formula & symmetry & functional & result \\
\hline
PSc$_{4}$SiTe$_{2}$ & No. 10 & r2SCAN meta-GGA & G 51.8 GPa; tensile modulus 127 GPa; ν 0.23; ρ$_{calc}$ 4.56 g/cm³; incompressibility K 78.2 GPa; elastic anisotropy index Aᵁ 0.38 \\
CrGe & No. 198 & r2SCAN meta-GGA & G 70.6 GPa; tensile modulus 161 GPa; ν 0.14; ρ$_{calc}$ 7.06 g/cm³; incompressibility K 74.7 GPa; elastic anisotropy index Aᵁ 0.02 \\
LiNbO3-type O$_{3}$PbZn & No. 161 & r2SCAN meta-GGA & G 58 GPa; tensile modulus 153 GPa \\
Ba$_{2}$F$_{2}$O$_{2}$Pd & No. 139 & r2SCAN meta-GGA & G 39.7 GPa; tensile modulus 104 GPa; ν 0.31; ρ$_{calc}$ 6.18 g/cm³; incompressibility K 88.8 GPa; elastic anisotropy index Aᵁ 0.16 \\